First-principles data

trigonal Cs3NaMn2I9 (P-3m1) | r2SCAN+U+rVV10 | unit cell volume 599.0 Å³ | number of atoms in the cell 15
cubic La4Pt3 (I-43d) | GGA-PBEsol | unit cell volume (28 atoms) 731.6 Å³
rhombohedral K2Al2As2O7 (R-3m) | r2SCAN+rVV10 | unit cell volume (hexagonal axes, Z = 3) 640.0 Å³
tetragonal ZrNbGa2Al4 (P4mm) | r²SCAN | unit cell volume 131.7 Å³ | number of formula units Z 1
monoclinic Li3Co2Fe2O8 (C2/m) | PBE+U | unit cell volume 277.2 Å³ | number of formula units Z 2 | volume per atom 9.240 Å³
orthorhombic Ag3In4 (Amm2) | r²SCAN | unit cell volume 304.5 Å³ | number of formula units Z 2
rhombohedral AgInCl4 (R-3m) | PBE+D3(BJ) | unit cell volume (hexagonal axes) 421.9 Å³ | number of formula units Z 3
trigonal Cu4Ga3Sn3 (P3m1) | MACE-MPA-0 (machine-learned potential) | unit cell volume (Z = 1) 188.6 Å³
orthorhombic Sr2RhIrGe2 (Ibam) | r2SCAN+rVV10 | unit cell volume (Z = 4) 586.1 Å³
monoclinic Zr3Ta2C5 (C2/m) | r²SCAN | unit cell volume (20 atoms) 243.6 Å³ | volume per atom 12.18 Å³
orthorhombic Y2SnSe5 (Amm2) | r2SCAN+rVV10 | unit cell volume 384.3 Å³ | number of atoms in the cell 16 | volume per atom 24.02 Å³
cubic VRu2Si (Fm-3m) | GGA-PBEsol (remark: not the ground state) | unit cell volume (16 atoms) 202.7 Å³